{"compound": "NiPd5Zn2", "space_group": "Pbam, No. 55", "method": "r2SCAN meta-GGA", "magnetisation [T]": 0.17, "spin polarisation at Fermi level [%]": -40}
{"compound": "Hf3AlN", "space_group": "Cmcm, No. 63", "method": "the RPA on formation and cohesion (on r²SCAN's orbitals)", "formation energy by the RPA [eV per atom]": -0.95, "cohesive energy by the RPA [eV per atom]": 6.35}
{"compound": "Zn2VN3", "space_group": "Cmc21, No. 36", "system": "v_Zn, chemical potentials set by the host's decomposition products", "method": "r²SCAN with HSE06 band edges", "remark": "further charges may be stable", "formation energy with Fermi level at valence band top (charge +4) [eV]": 1.78, "formation energy with Fermi level at valence band top (charge +3) [eV]": 2.48, "formation energy with Fermi level at valence band top (charge +2) [eV]": 3.37, "formation energy with Fermi level at valence band top (charge +1) [eV]": 4.31, "formation energy with Fermi level at valence band top (charge 0) [eV]": 5.40, "formation energy with Fermi level at valence band top (charge -2) [eV]": 6.29}
{"compound": "MgPSeS2", "space_group": "C2/m, No. 12", "system": "Br_S, under the most favorable growth conditions for the defect", "method": "r²SCAN+rVV10 with HSE06 band edges", "formation energy with Fermi level at valence band top (charge +1) [eV]": -0.09, "formation energy with Fermi level at valence band top (charge 0) [eV]": 1.53, "formation energy with Fermi level at valence band top (charge -1) [eV]": 3.57}
{"compound": "cubic dicalcium silicide", "method": "DFT (PBEsol)", "lowest optical phonon at the zone centre (negative if imaginary) [cm⁻¹]": 192.3}
{"compound": "CaAuGa", "space_group": "Imm2, No. 44", "method": "r2SCAN meta-GGA", "electrons per atom (filled shells, Au 5d)": 9.7, "band centre from the Fermi level (filled shells, Au 5d) [eV]": -4.81, "electrons per atom (filled shells, Ga 4s)": 1.4, "band centre from the Fermi level (filled shells, Ga 4s) [eV]": -6.23, "electrons per atom (filled shells, Ga 4p)": 2.9, "band centre from the Fermi level (filled shells, Ga 4p) [eV]": -2.36}
{"compound": "Ge3AsTe4", "space_group": "Imm2, No. 44", "method": "r²SCAN+rVV10", "electrons per atom (filled shells, Ge 4s)": 1.8, "band centre from the Fermi level (filled shells, Ge 4s) [eV]": -7.92, "electrons per atom (filled shells, Ge 4p)": 2.3, "band centre from the Fermi level (filled shells, Ge 4p) [eV]": -4.28, "electrons per atom (filled shells, As 4s)": 1.9, "band centre from the Fermi level (filled shells, As 4s) [eV]": -10.85}
{"compound": "HgZnSe2", "space_group": "I-42d", "method": "r2SCAN meta-GGA", "shear modulus [GPa]": 21, "Young's modulus [GPa]": 56}
{"compound": "amorphous Hf59Zr41 oxynitride with 27% N", "method": "r²SCAN+rVV10", "remark": "a learned potential made the glass; this method failed its lab check; its conductivities tend to be low", "Allen-Feldman thermal conductivity (100 K) [W/(m K)]": 0.423, "Allen-Feldman thermal conductivity (150 K) [W/(m K)]": 0.587, "Allen-Feldman thermal conductivity (200 K) [W/(m K)]": 0.710, "Allen-Feldman thermal conductivity (250 K) [W/(m K)]": 0.798, "Allen-Feldman thermal conductivity (400 K) [W/(m K)]": 0.941, "Allen-Feldman thermal conductivity (500 K) [W/(m K)]": 0.984}
{"compound": "CoNi5", "space_group": "P-6m2, No. 187", "method": "DFT (PBEsol)", "lowest optical phonon at the zone centre (negative if imaginary) [cm⁻¹]": 72.61}
{"compound": "TaCoCu4", "space_group": "F-43m", "method": "DFT (PBEsol)", "energy of formation [eV/atom]": 0.1}
{"compound": "Sc2Zn2O", "space_group": "Fd-3m", "method": "r²SCAN+rVV10", "bulk modulus [GPa]": 86}
{"compound": "Ba2SnBi2", "space_group": "Cmc21", "method": "r²SCAN+rVV10", "energy of formation [eV/atom]": -0.9}
{"compound": "Ge2ZrTiO8", "space_group": "Imm2, No. 44", "method": "r2SCAN meta-GGA", "calculated smallest direct gap [eV]": 2.101}
{"compound": "La2O3(01-11) (P-3m1)/Cu2ZnGeS4(001) (I-42m) interface", "method": "r²SCAN+rVV10", "work of separation [J/m²]": 0.783, "shortest distance across [Å]": 1.93, "interface dipole [eV]": -1.40}
{"compound": "YAlSe3", "space_group": "Pm", "system": "at 600 K", "method": "r²SCAN+rVV10", "lattice thermal conductivity within one 100 nm grain (a) [W/(m K)]": 0.38, "lattice thermal conductivity within one 100 nm grain (b) [W/(m K)]": 1.5, "lattice thermal conductivity within one 100 nm grain (c) [W/(m K)]": 0.53}
{"compound": "Rb3PrSm2Se6", "space_group": "C2/m, No. 12", "method": "r²SCAN+rVV10 shifted to the HSE06 gap", "refractive index at 589 nm (perpendicular to the ab plane)": 2.32, "refractive index at 589 nm (along b)": 2.49, "refractive index at 589 nm (along a)": 2.49}
{"compound": "B4PAsSb2(11-20) surface", "space_group": "R3m, No. 160", "system": "5.2 Å slab", "method": "r²SCAN+SOC", "remark": "doubtful: it includes the strain energy of another functional's geometry", "surface energy [J/m2]": 1.3}
{"compound": "C34H26", "space_group": "P-1, No. 2", "method": "r²SCAN+rVV10", "hole mass (at 14° from [110]) [m_e]": 2.8, "hole mass (at 26° from [1−10]) [m_e]": 5.5, "hole mass (at 11° from [01−1]) [m_e]": 21}
{"compound": "Ta2O5 (tantalum(V) oxide)", "space_group": "C2/m, No. 12", "system": "(3 1 1) facet, top layer a half layer of O, then Ta, a half layer of O and O, from the bulk band edges", "method": "HSE06 hybrid DFT", "surface electron affinity [eV]": 6.1, "expt.": "Ta2O5 (phase not stated): surface electron affinity = 3.3 eV"}
{"compound": "MgFe2SnO6", "space_group": "R3", "system": "at 600 K", "method": "r²SCAN+U", "lattice thermal conductivity [W/(m K)]": 4.8, "isotopically pure lattice thermal conductivity [W/(m K)]": 4.9, "lattice thermal conductivity in 100 nm grains [W/(m K)]": 3.5, "lattice thermal diffusivity [mm²/s]": 1.3, "isochoric heat capacity [MJ/(m³ K)]": 3.58, "heat capacity weighted anharmonic linewidth percent of frequency": 3.5}
{"compound": "Cs2TlAg3Cl6", "space_group": "P4/mmm, No. 123", "method": "r²SCAN+rVV10 shifted to the HSE06 gap", "calculated onset above band gap [eV]": 1.83, "onset of direct absorption at 10 per μm [eV]": 4.30, "direct absorption at 589 nm [per μm]": 0.00, "efficiency of an ideal solar cell 0.5 μm thick by direct absorption [%]": 0.5}
{"compound": "BaAm(PO4)2", "space_group": "C2/c, No. 15", "method": "r2SCAN meta-GGA", "sizes of spin moments (with spin-orbit coupling, Am) [μB]": 4.57, "net spin moment (with spin-orbit coupling) [μB per formula unit]": 4.83}
{"compound": "Nb4GeC3", "space_group": "P63/mmc, No. 194", "method": "r2SCAN meta-GGA", "interband ε2 (3 eV)": 16, "interband ε2 (5 eV)": 11}
{"compound": "Zr3Ni3Sb4", "space_group": "I-43d", "system": "holes", "method": "r²SCAN with spin–orbit coupling", "remark": "The undoped crystal's own electrons and holes change the coefficient by 10 μV/K or more up to 10¹⁹ per cm³ at 600 K and up to 10²⁰ at 900 K, and the second set's often at heavier doping and lower temperature too. Those values, of which some even have their sign reversed, hang on the gap, and on giving electrons and holes the same relaxation time. HSE06 gives these bands a gap of 0.55 eV", "highest power factor over relaxation time (300 K) [×10¹⁰ W/(m K² s)]": 21, "highest power factor over relaxation time (600 K) [×10¹⁰ W/(m K² s)]": 35, "highest power factor over relaxation time (900 K) [×10¹⁰ W/(m K² s)]": 37}
{"compound": "CsGaTe2", "space_group": "I-42d", "method": "r2SCAN meta-GGA", "shear modulus [GPa]": 10, "Young's modulus [GPa]": 25}
{"compound": "YZr2Cu6", "space_group": "P6/mmm", "method": "r2SCAN meta-GGA", "resistivity times mean free path along worst axis [×10⁻¹⁶ Ω m²]": 13.0}
{"compound": "PdOsS3", "space_group": "P63/mmc, No. 194", "method": "r²SCAN+rVV10", "energy of formation [eV/atom]": -0.1}
{"compound": "TaNb6Ge", "space_group": "R-3m, No. 166", "method": "r2SCAN meta-GGA", "reflectance (450 nm) [%]": 49, "reflectance (550 nm) [%]": 56, "reflectance (633 nm) [%]": 64, "reflectance (650 nm) [%]": 65}
{"compound": "Zn3Si4O10(OH)2", "space_group": "P-1, No. 2", "method": "r²SCAN+rVV10", "hole mass (at 5° from a) [m_e]": 2.6, "hole mass (at 10° from the normal to the ac plane) [m_e]": 4.7}
{"compound": "Cs2NaAs", "space_group": "Cmcm, No. 63", "method": "r²SCAN+rVV10", "volume [Å³/atom]": 41}
{"compound": "ZrO2 (zirconium oxide)", "space_group": "C2/m, No. 12", "method": "r²SCAN shifted to the HSE06 gap", "onset of direct absorption at 1 per μm [eV]": 6.29, "calculated onset above band gap [eV]": 0.26, "onset of direct absorption at 10 per μm [eV]": 6.38, "direct absorption at 589 nm [per μm]": 0.00, "efficiency of an ideal solar cell 0.5 μm thick by direct absorption [%]": 0.0}